Computed values

Within DFT (PBEsol), HfZrSi2O8 [I-4m2] is found to have a cell volume V of 258.5 Å³ and a number of formula units Z of 2.

BaMg2Hg9 [I41/amd] was studied in DFT (r2SCAN), where its unit cell volume (Z = 4) equals 1181 Å³.

Fe4Ni2InGa [P-4m2] was studied in SevenNet-l3i5 (machine-learned potential) (remark: doubtful: it relaxed to a cell whose proportions differ from the given one's by over 8%), where its cell volume V (8 atoms) equals 101.2 Å³.

Within DFT (PBEsol), ordered Al0.875Ga0.125N [P3m1] is found to have a volume of the unit cell (16 atoms) of 169.2 Å³.

Ba2CaSnS4 [P2/m] was studied in PET-MAD-S 1.6 (machine-learned potential), where its volume of the conventional unit cell (Z = 1) equals 226.6 Å³.

Within DFT (PBEsol), CoPS3 (cobalt phosphorus trisulfide) [C2/m] is found to have a unit-cell volume of 349.6 Å³ and a number of formula units Z of 4.

Within DFT (r2SCAN), Ba2YPaO6 [Fm-3m] is found to have a cell volume V of 681.2 Å³ and a number of formula units Z of 4.

matlockite-type BaFI [P4/nmm] was studied in PET-MAD-S 1.6 (machine-learned potential), where its cell volume equals 175.5 Å³ and its number of atoms in the cell equals 6.

Zr4RhZn3 [P4/mmm] was studied in DFT (r2SCAN), where its cell volume (8 atoms) equals 145.3 Å³.

Mn2Ni6GaGe [R-3m] was studied in revTPSS, where its volume of the unit cell (hexagonal axes, Z = 6) equals 663.6 Å³ and its volume per atom equals 11.06 Å³.

Ir2As3N [P21] was studied in DFT (r2SCAN), where its cell volume equals 189.4 Å³ and its number of atoms in the cell equals 12.

In2AlAs3 [I-4m2] was studied in DFT (r2SCAN), where its conventional cell volume (Z = 2) equals 317.4 Å³ and its volume per atom equals 26.45 Å³.